Computed values

1. Mg2CdTe3 (space group Cc), In on Cd's site: r2SCAN+rVV10 with HSE06 band edges unpaired electrons (charge +1) 0.00, unpaired electrons (charge 0) 1, unpaired electrons (charge -1) 0.00
2. diamond cubic Si (space group No. 227), substitutional Ga (GaSi): r2SCAN with HSE06 band edges unpaired electrons (charge 0) 1, unpaired electrons (charge -1) 0.00
3. wurtzite AlN (space group P63mc), Si on N's site: r2SCAN with HSE06 band edges (remark: further charges may be stable) unpaired electrons (charge +2) 3, unpaired electrons (charge +1) 2, unpaired electrons (charge 0) 1, unpaired electrons (charge -1) 0.00
4. monoclinic O6 Sr2 Ta1 Y1 (space group No. 14), Ta monovacancy (VTa): r2SCAN with HSE06 band edges unpaired electrons (charge +2) 1, unpaired electrons (charge -1) 0.00, unpaired electrons (charge -4) 1, unpaired electrons (charge -5) 0.00
5. triclinic As4 Fe1 Si4 (space group No. 1), Sn on the As site (SnAs), on the 1a site, fractional coordinates 0.33, 0.23, 0.77: r2SCAN with HSE06 band edges unpaired electrons (charge 0) 1, unpaired electrons (charge -1) 0.00
6. tetragonal YNbO$_4$, Cl on the O site (ClO): r2SCAN with HSE06 band edges unpaired electrons (charge +1) 0.00, unpaired electrons (charge 0) 1, unpaired electrons (charge -1) 0.00
7. perovskite KMgF$_3$ (space group No. 221), Ba on the K site (BaK): r2SCAN with HSE06 band edges (remark: further charges may be stable) unpaired electrons (charge +1) 0.00, unpaired electrons (charge 0) 1
8. cubic Al1 As8 In7 (space group No. 216), native As interstitial (As$_{i}$): r2SCAN+rVV10 with HSE06 band edges unpaired electrons (charge +3) 0.00, unpaired electrons (charge +2) 1, unpaired electrons (charge +1) 0.00, unpaired electrons (charge 0) 1
9. hexagonal O26 Si4 Sr3 Ta6 (space group No. 189), O monovacancy (VO), Wyckoff 3f, x = 0.78, y = 0, z = 0: r2SCAN with HSE06 band edges (remark: further charges may be stable) unpaired electrons (charge +2) 0.00, unpaired electrons (charge +1) 1
10. monoclinic Bi1 H1 O6 Se2 (space group No. 9), Cl on the O site (ClO), on the 4a site, fractional coordinates 0.24, 0.23, 0.13: r2SCAN+rVV10 with HSE06 band edges unpaired electrons (charge +1) 0.00, unpaired electrons (charge 0) 1, unpaired electrons (charge -1) 0.00
11. triclinic Au2 K2 S4 Sn1 (space group No. 2), Au-on-K antisite (AuK), site multiplicity 2, Wyckoff letter i, coordinates 0.21, 0.19, 0.58: r2SCAN+rVV10 with HSE06 band edges unpaired electrons (charge +1) 1, unpaired electrons (charge 0) 0.00, unpaired electrons (charge -2) 0.00
12. orthorhombic Cd1 Cu2 S4 Sn1 (space group No. 31), N on the S site (NS), crystallographic site 4b, atomic coordinates (0.26, 0.15, 0.36): r2SCAN with HSE06 band edges unpaired electrons (charge 0) 1, unpaired electrons (charge -1) 0.00
13. cristobalite-like GeSe$_2$ (space group No. 122), As on the Ge site (AsGe): r2SCAN+rVV10 with HSE06 band edges unpaired electrons (charge +1) 0.00, unpaired electrons (charge 0) 1, unpaired electrons (charge -1) 0.00
14. rhombohedral B6 Hf1 O18 Sr7 (space group No. 148), O monovacancy (VO), 18f site, fractional coordinates 0.01, 0.74, 0.8: r2SCAN with HSE06 band edges unpaired electrons (charge +2) 0.00, unpaired electrons (charge +1) 1, unpaired electrons (charge 0) 0.00, unpaired electrons (charge -1) 1
15. trigonal S1 Se1 W1 (space group No. 164), S-on-W antisite (SW): r2SCAN+rVV10 with HSE06 band edges unpaired electrons (charge 0) 0.00, unpaired electrons (charge -1) 1, unpaired electrons (charge -2) 0.00
16. YAB (YAl$_3$(BO$_3$)$_4$) (space group No. 155), Al-on-Y antisite (AlY): r2SCAN with HSE06 band edges unpaired electrons (charge 0) 0.00, unpaired electrons (charge -1) 1, unpaired electrons (charge -2) 0.00
17. rhombohedral Al2 Mg1 O6 Ti1 (space group No. 146), Ti-on-Al antisite (TiAl), on the 3a site, fractional coordinates 0, 0, 0.21: r2SCAN with HSE06 band edges unpaired electrons (charge +1) 0.00, unpaired electrons (charge 0) 1, unpaired electrons (charge -1) 2
18. TlPt2Se3 (space group P-3m1), N on Se's site: r2SCAN with HSE06 band edges unpaired electrons (charge 0) 1, unpaired electrons (charge -1) 0.00
19. KTlO2 (space group R-3m), interstitial O: r2SCAN with HSE06 band edges unpaired electrons (charge +1) 1, unpaired electrons (charge 0) 0.00
20. monoclinic Li3 Nb1 O4 (space group No. 13), Mn on the Li site (MnLi), Wyckoff 2f, x = 0.5, y = 0.87, z = 0.25: r2SCAN with HSE06 band edges (remark: further charges may be stable) unpaired electrons (charge +3) 3, unpaired electrons (charge +2) 4, unpaired electrons (charge +1) 5
21. C16H6O8Pb2 (space group C2/m), C vacancy, site 4i at 0.2 0 0.66: r2SCAN+rVV10 with HSE06 band edges (remark: further charges may be stable) unpaired electrons (charge +1) 1, unpaired electrons (charge 0) 0.00, unpaired electrons (charge -1) 1
22. tetragonal Mg1 Te2 Zn1 (space group No. 115), Li on the Zn site (LiZn): r2SCAN+rVV10 with HSE06 band edges (remark: further charges may be stable) unpaired electrons (charge 0) 1, unpaired electrons (charge -1) 0.00
23. monoclinic Ga2 Ge1 Na2 O6 (space group No. 12), Si on the Ga site (SiGa): r2SCAN with HSE06 band edges (remark: further charges may be stable) unpaired electrons (charge +1) 0.00, unpaired electrons (charge 0) 1
24. tetragonal Cd1 Hg1 Mg2 S4 (space group No. 121), H at an interstitial site (H$_{i}$): r2SCAN with HSE06 band edges unpaired electrons (charge +1) 0.00, unpaired electrons (charge 0) 1, unpaired electrons (charge -1) 0.00
25. orthorhombic Ag3 Nb1 S2 Se2 (space group No. 35), F on the Se site (FSe): r2SCAN+rVV10 with HSE06 band edges unpaired electrons (charge +1) 0.00, unpaired electrons (charge 0) 1, unpaired electrons (charge -1) 0.00
26. scheelite-type YVO$_4$, O monovacancy (v$_{O}$): r2SCAN with HSE06 band edges unpaired electrons (charge +2) 0.00, unpaired electrons (charge +1) 1
27. monoclinic O8 Sr2 Zr3 (space group No. 12), Cl on the O site (ClO), site multiplicity 4, Wyckoff letter i, coordinates 0.4, 0, 0.55: r2SCAN with HSE06 band edges (remark: further charges may be stable) unpaired electrons (charge +1) 0.00, unpaired electrons (charge 0) 1
28. BaGa2Ge2O8 (space group P21/c), K on Ba's site: r2SCAN with HSE06 band edges (remark: further charges may be stable) unpaired electrons (charge 0) 1, unpaired electrons (charge -1) 0.00
29. CaTe3O8 (space group C2/c), N on O's site, site 8f at 0.1 0.09 0.41: r2SCAN with HSE06 band edges unpaired electrons (charge +3) 0.00, unpaired electrons (charge +2) 1, unpaired electrons (charge +1) 0.00, unpaired electrons (charge 0) 1, unpaired electrons (charge -1) 0.00
30. keutschite (AgCu$_2$AsS$_4$), native S interstitial (S$_{i}$): r2SCAN with HSE06 band edges unpaired electrons (charge +1) 1, unpaired electrons (charge 0) 0.00
31. wurtzite AlSb (space group P63mc), interstitial Sb: r2SCAN+rVV10 with HSE06 band edges unpaired electrons (charge +1) 0.00, unpaired electrons (charge 0) 1, unpaired electrons (charge -1) 0.00
32. Zn3Te2Se (space group Cc), Ni on Zn's site, site 4a at 0.0 0.24 0.52: r2SCAN+rVV10 with HSE06 band edges unpaired electrons (charge +1) 3, unpaired electrons (charge 0) 2, unpaired electrons (charge -1) 1